DFT results

Calculations on SrPd<sub>3</sub>Ga<sub>2</sub> (space group P6/mmm, #191) with DFT-r2SCAN yield a unit cell volume (6 atoms) of 110.8 Å³. With HSEsol, we obtain for RbInSnCl<sub>6</sub> (space group Pna2<sub>1</sub>, #33) a unit cell volume (Z = 4) of 1205 Å³. With DFT-PBE, we obtain for MnRhGe (space group Pnma, #62) a unit cell volume (12 atoms) of 176.8 Å³. With BEEF-vdW, we obtain for ZnHg<sub>3</sub>Se<sub>4</sub> (space group P-43m, #215) a unit cell volume of 238.1 Å³, a number of formula units Z of 1 and a volume per atom of 29.77 Å³. With DFT-PBEsol, we obtain for BeZnS<sub>2</sub> (space group P-4m2, #115) a unit cell volume (Z = 1) of 66.22 Å³. With PET-OMAD-S (machine-learned potential), we obtain for M-type LuTaO<sub>4</sub> a unit cell volume of 283.2 Å³, a number of atoms in the cell of 24 and a volume per atom of 11.80 Å³. With DFT-r2SCAN, we obtain for PrNdN<sub>2</sub> (space group R-3m, #166) a unit cell volume (hexagonal axes, 12 atoms) of 209.3 Å³. Calculations on NiAu<sub>2</sub>Ag<sub>3</sub>Pd<sub>6</sub>In<sub>3</sub> (space group Cm, #8) with DFT-PBEsol yield a unit cell volume of 490.9 Å³ and a number of formula units Z of 2. With r²SCANh, we obtain for BeCN2 (space group I-42d) a unit cell volume of 300.2 Å³, a number of formula units Z of 8 and a volume per atom of 9.380 Å³. With DFT-PBEsol, we obtain for Ag2CuSn (space group Pmm2) a unit cell volume of 134.5 Å³ and a number of formula units Z of 2. With r²SCAN+rVV10, we obtain for CoCu2Sn2 (space group P-6m2) a unit cell volume of 79.23 Å³ and a number of formula units Z of 1. With SevenNet-0 (machine-learned potential), we obtain for Ti3B2O (space group Immm) a unit cell volume (Z = 2) of 130.4 Å³ and a volume per atom of 10.87 Å³.